Calculated properties

- RbNaTiO₃ (space group C2/c, #15): r²SCAN vibrational free energy F_vib at T = 50 K 58 meV/atom, vibrational free energy F_vib at T = 100 K 55 meV/atom, vibrational free energy F_vib at T = 200 K 43 meV/atom, vibrational free energy F_vib at T = 298 K 22 meV/atom, vibrational free energy F_vib at T = 600 K -79 meV/atom, vibrational free energy F_vib at T = 1000 K -269 meV/atom
- BaAu₆Si₈ (space group R-3, #148), Ge_{Si} center (6-fold site), 1 in every 16 substituted: r²SCAN unit cell dimension a 9.067 Å, lattice constant c 12.21 Å, mean dopant-site bond length (CN = 6) 2.559 Å, change in cell volume per atom 0.655 %
- Ti6FeCo5 (space group Cmmm): r²SCAN 3d orbital population per Ti atom (occupied states) 2.9, DOS-weighted average of E − EF over occupied Ti 3d states -2.34 eV, 3d orbital population per Fe atom (occupied states) 6.9, DOS-weighted average of E − EF over occupied Fe 3d states -2.02 eV, 3d orbital population per Co atom (occupied states) 7.8, DOS-weighted average of E − EF over occupied Co 3d states -2.64 eV
- I41md NbAs(103) on I4/mmm Bi2O2Te(101): r2SCAN+rVV10 (remark: this method failed a lab check: work of separation) interface separation energy 0.57 J m⁻²